{"formula": "MnFe2PtPd2", "sg": "#99", "xc": "r2SCAN meta-GGA", "cell volume V [Å³]": 84.97, "number of atoms in the cell": 6, "volume per atom [Å³]": 14.16}
{"formula": "SrCaPb", "sg": "#62", "xc": "r2SCAN meta-GGA", "cell volume V [Å³]": 427.9, "number of atoms in the cell": 12}
{"formula": "Ga3AlAs2Sb2", "sg": "R3m", "xc": "DFT (PBE)", "cell volume V (hexagonal axes) [Å³]": 646.8, "number of formula units Z": 3, "volume per atom [Å³]": 26.95}
{"formula": "AlGaPSb", "sg": "#9", "xc": "r2SCAN meta-GGA", "cell volume V [Å³]": 389.7, "number of formula units Z": 4}
{"formula": "PaNi5", "sg": "#216", "xc": "r2SCAN meta-GGA", "cell volume V (24 atoms) [Å³]": 310.3}
{"formula": "Cs2AuBr", "sg": "R3m", "xc": "WC", "cell volume V (hexagonal axes) [Å³]": 550.9, "number of formula units Z": 3}
{"formula": "Ag7Ni2", "sg": "#139", "xc": "DFT (PBEsol)", "cell volume V [Å³]": 273.3, "number of formula units Z": 2}
{"formula": "ZrCuGe2", "sg": "#129", "xc": "r2SCAN meta-GGA", "cell volume V (8 atoms) [Å³]": 131.8, "volume per atom [Å³]": 16.48}
{"formula": "NiCu2Al", "sg": "R3m", "xc": "r2SCAN meta-GGA", "cell volume V (hexagonal axes) [Å³]": 143.3, "number of formula units Z": 3, "volume per atom [Å³]": 11.94}
{"formula": "perovskite SrTaNO2", "sg": "I4/mcm", "xc": "MACE-MPA-0 (machine-learned potential)", "cell volume V (20 atoms) [Å³]": 267.2}
{"formula": "La2SiN2S2", "sg": "#59", "xc": "r²SCAN+rVV10", "cell volume V (14 atoms) [Å³]": 259.0, "volume per atom [Å³]": 18.50}
{"formula": "LaCo2SnSi", "sg": "#107", "xc": "r2SCAN meta-GGA", "cell volume V [Å³]": 181.7, "number of formula units Z": 2}
{"formula": "Co2PF", "sg": "#166", "xc": "DFT (PBEsol)", "cell volume V (hexagonal axes, 12 atoms) [Å³]": 121.2}
{"formula": "In7GaSe8", "sg": "#160", "xc": "HSE06+D3", "cell volume V (hexagonal axes) [Å³]": 1414, "number of formula units Z": 3}
{"formula": "Ba3Tm2UO9", "sg": "#15", "xc": "r2SCAN meta-GGA", "cell volume V (Z = 4) [Å³]": 959.4, "volume per atom [Å³]": 15.99}
{"formula": "Ru7Pt3", "sg": "Amm2", "xc": "PET-MAD-S 1.6 (machine-learned potential)", "cell volume V [Å³]": 280.3, "number of atoms in the cell": 20, "volume per atom [Å³]": 14.02}
{"formula": "1T-PtS2", "xc": "B3LYP", "remark": "it relaxed far from the starting structure", "cell volume V [Å³]": 104.3, "number of atoms in the cell": 3, "volume per atom [Å³]": 34.76}
{"formula": "HfTa2ZrSi4", "sg": "#25", "xc": "PET-OMat-S (machine-learned potential)", "cell volume V [Å³]": 136.6, "number of formula units Z": 1}
{"formula": "AuPZr2O6", "sg": "#123", "xc": "MACE-MPA-0 (machine-learned potential)", "cell volume V [Å³]": 136.7, "number of formula units Z": 1}
{"formula": "fresnoite (Ba2TiSi2O8)", "xc": "DFT (PBEsol)", "cell volume V [Å³]": 376.7, "number of formula units Z": 2}
{"formula": "Zr3GeO8", "sg": "#47", "xc": "rigid-ion Morse (force field)", "cell volume V (Z = 1) [Å³]": 144.4}
{"formula": "TiW5Cu2", "sg": "P-4m2", "xc": "HSE06 hybrid DFT", "cell volume V (Z = 1) [Å³]": 119.1}
{"formula": "HgZnS2", "sg": "P3m1", "xc": "Stillinger-Weber (force field)", "cell volume V (20 atoms) [Å³]": 446.6}
{"formula": "Au2In7Sn", "sg": "P1", "xc": "PET-OMat-S (machine-learned potential)", "cell volume V [Å³]": 260.1, "number of atoms in the cell": 10}